Calculated properties

N-type conduction in MgSb$_{4}$Se$_{7}$ (No. 12) was studied in HSE06 with spin–orbit coupling, where its peak relaxation-time-normalized power factor at 300 K equals 2.7 ×10¹⁰ W/(m K² s), its peak relaxation-time-normalized power factor at 600 K equals 11 ×10¹⁰ W/(m K² s) and its peak relaxation-time-normalized power factor at 900 K equals 25 ×10¹⁰ W/(m K² s).